MgZnO2 in No. 156 by rigid-ion Morse (force field) => conventional cell volume 94.74 Å³, number of formula units Z 2
PbClI in P4/nmm by rev-vdW-DF2 => volume of the conventional unit cell 183.1 Å³, number of formula units Z 2
MgAg2SnS4 in No. 23 by AM05 => volume of the conventional unit cell 361.8 Å³, number of atoms in the cell 16, volume per atom 22.61 Å³
Ga4SeTe5 in No. 44 by SevenNet-l3i5 (machine-learned potential) => unit cell volume 534.8 Å³, number of atoms in the cell 20
Ca14Ac7P6NI28 in No. 143 by DFT-r2SCAN => volume of the conventional unit cell (56 atoms) 2226 Å³
AlZn in No. 8 by DFT-r2SCAN => cell volume V (12 atoms) 183.7 Å³, volume per atom 15.31 Å³
MnPt2Cu in No. 123 by DFT-r2SCAN => volume of the conventional unit cell 56.36 Å³, number of atoms in the cell 4
BaFePtP2 in No. 22 by CHGNet 0.3.0 (machine-learned potential) => volume of the unit cell 399.7 Å³, number of formula units Z 4, volume per atom 19.99 Å³
Cu12(NO4)(PO4)3 in No. 156 by r²SCANh => volume of the conventional unit cell (Z = 1) 354.2 Å³, volume per atom 11.07 Å³
V2RhPd2 in No. 139 by PET-OMat-S (machine-learned potential) => unit cell volume (10 atoms) 142.0 Å³
ZrRhPdPt in No. 47 by PET-OMat-S (machine-learned potential) => volume of the conventional unit cell (Z = 1) 64.33 Å³
Lu2Si2O7 in P21/c by DFT-PBEsol => volume of the conventional unit cell (Z = 2) 272.1 Å³, volume per atom 12.37 Å³